Calculated properties

We ran DFT-r2SCAN on BaZr4(PO4)6 (space group R-3) and found that its main component Vzz of the EFG tensor at Ba is -21.9 ×10²¹ V/m², its barium electric field gradient (EFG) asymmetry parameter is 0.00, its magnitude of e²qQ/h at the Ba site is 125 MHz, its frequency of the uppermost Ba NQR line is 62.6 MHz, its main component Vzz of the EFG tensor at P is 0.75 ×10²¹ V/m² and its phosphorus electric field gradient (EFG) asymmetry parameter is 0.56.
We ran DFT-r2SCAN on Pd₂PtAg (space group #65) and found that its main component Vzz of the EFG tensor at Pd is -3.01 ×10²¹ V/m², its magnitude of e²qQ/h at the Pd site is 48.0 MHz, its frequency of the uppermost Pd NQR line is 14.4 MHz and its main component Vzz of the EFG tensor at Ag is 2.78 ×10²¹ V/m².
We ran DFT-r2SCAN on Hf₃TaB₄ (space group #6) and found that its main component Vzz of the EFG tensor at Ta is 13.5 ×10²¹ V/m², its tantalum electric field gradient (EFG) asymmetry parameter is 0.27, its magnitude of e²qQ/h at the Ta site is 1032 MHz and its frequency of the uppermost Ta NQR line is 220 MHz.
We ran DFT-r2SCAN on Ti₅NbC₅ (space group #12) and found that its main component Vzz of the EFG tensor at Nb is 1.53 ×10²¹ V/m², its niobium electric field gradient (EFG) asymmetry parameter is 0.02, its magnitude of e²qQ/h at the Nb site is 11.8 MHz and its frequency of the uppermost Nb NQR line is 1.97 MHz.
We ran r2SCAN+U on Ag₂PbMnF₈ (space group #10) and found that its main component Vzz of the EFG tensor at Ag is 9.90 ×10²¹ V/m², its silver electric field gradient (EFG) asymmetry parameter is 0.00, its main component Vzz of the EFG tensor at Pb is -20.4 ×10²¹ V/m², its lead electric field gradient (EFG) asymmetry parameter is 0.41, its main component Vzz of the EFG tensor at Mn is -2.66 ×10²¹ V/m² and its manganese electric field gradient (EFG) asymmetry parameter is 0.58.
When NaLiCu₂F₈ (space group #97) is calculated with DFT-r2SCAN, the main component Vzz of the EFG tensor at Na is 0.48 ×10²¹ V/m², the sodium electric field gradient (EFG) asymmetry parameter is 0.00, the magnitude of e²qQ/h at the Na site is 1.21 MHz, the frequency of the uppermost Na NQR line is 0.605 MHz, the main component Vzz of the EFG tensor at Li is 0.021 ×10²¹ V/m² and the lithium electric field gradient (EFG) asymmetry parameter is 0.00.
When Sc₃TaFe₈ (space group #156) is calculated with DFT-r2SCAN, the main component Vzz of the EFG tensor at Ta is -2.60 ×10²¹ V/m², the tantalum electric field gradient (EFG) asymmetry parameter is 0.00, the magnitude of e²qQ/h at the Ta site is 199 MHz and the frequency of the uppermost Ta NQR line is 42.6 MHz.
We ran DFT-r2SCAN on LaMg₆Zn₂ (space group #123) and found that its main component Vzz of the EFG tensor at La is 8.05 ×10²¹ V/m², its lanthanum electric field gradient (EFG) asymmetry parameter is 0.00, its magnitude of e²qQ/h at the La site is 40.1 MHz, its frequency of the uppermost La NQR line is 8.59 MHz, its main component Vzz of the EFG tensor at Zn is 1.44 ×10²¹ V/m² and its zinc electric field gradient (EFG) asymmetry parameter is 0.00.
We ran DFT-r2SCAN on Y₂Pd₃AgGe₄ (space group #115) and found that its main component Vzz of the EFG tensor at Y is 3.38 ×10²¹ V/m², its yttrium electric field gradient (EFG) asymmetry parameter is 0.14, its main component Vzz of the EFG tensor at Ag is -0.28 ×10²¹ V/m² and its silver electric field gradient (EFG) asymmetry parameter is 0.00.
We ran r2SCAN+rVV10 on Rb₃NbBr₈ (space group #186) and found that its main component Vzz of the EFG tensor at Rb is -4.86 ×10²¹ V/m², its rubidium electric field gradient (EFG) asymmetry parameter is 0.07, its magnitude of e²qQ/h at the Rb site is 15.7 MHz, its frequency of the uppermost Rb NQR line is 7.84 MHz, its main component Vzz of the EFG tensor at Nb is -1.34 ×10²¹ V/m² and its niobium electric field gradient (EFG) asymmetry parameter is 0.00.
We ran DFT-r2SCAN on Ti₂FeNiPt₂Ga₂ (space group #115) and found that its main component Vzz of the EFG tensor at Ti is -0.81 ×10²¹ V/m², its titanium electric field gradient (EFG) asymmetry parameter is 0.89, its magnitude of e²qQ/h at the Ti site is 4.84 MHz, its frequency of the uppermost Ti NQR line is 0.948 MHz, its main component Vzz of the EFG tensor at Fe is 0.21 ×10²¹ V/m² and its iron electric field gradient (EFG) asymmetry parameter is 0.00.
When PdAg₃Zn₄ (space group #53) is calculated with DFT-r2SCAN, the main component Vzz of the EFG tensor at Pd is -2.96 ×10²¹ V/m², the palladium electric field gradient (EFG) asymmetry parameter is 0.67, the magnitude of e²qQ/h at the Pd site is 47.2 MHz and the frequency of the uppermost Pd NQR line is 13.2 MHz.